Computed values

According to r2SCAN+rVV10, Cs2MnNbSe4 in Fddd has a net spin moment of 0.50 μB per atom.
At the DFT-r2SCAN level, Li1 O2 Sm1 in P2₁/c shows an E_f of -3.08 eV atom⁻¹.